We ran GGA-PBEsol on O8Sc4Si [C2/m] and found that its unit cell volume is 292.9 Å³ and its number of formula units Z is 2.
When AlCu10Pt [P-62m] is calculated with revTPSS, the unit cell volume (12 atoms) is 143.2 Å³.
When dihafnium sulfide [P63/mmc] is calculated with HSE, the unit cell volume is 116.3 Å³ and the number of formula units Z is 2.
We ran r²SCAN on Al3Ti4 [P63/m] and found that its unit cell volume (Z = 2) is 227.5 Å³.
When Al5Ru6W [Cmmm] is calculated with r²SCAN, the volume of the unit cell (24 atoms) is 325.0 Å³ and the volume per atom is 13.54 Å³.
When NbIrSn [F-43m] is calculated with r²SCAN, the volume of the conventional unit cell (Z = 4) is 238.6 Å³.
When HfLaOY2 [P4/mmm] is calculated with r²SCAN, the unit-cell volume is 117.9 Å³ and the number of atoms in the cell is 5.
We ran MACE-MPA-0 (machine-learned potential) on InGa2ScN4 [P-42m] and found that its cell volume is 107.6 Å³, its number of formula units Z is 1 and its volume per atom is 13.45 Å³.